First-principles data

LaAu2Zn6 in P4/mmm by r2SCAN -> bare intraband plasma frequency ħω_p 6.45 eV, minimum unscreened plasma energy over polarizations 4.52 eV, lowest plasmon frequency 11.63 eV, localized surface plasmon resonance quality factor −ε_1/ε_2 at 633 nm 0.15, solar absorptance α_s (opaque) 29 %, light transmittance τ_v of a 10 nm layer 14 %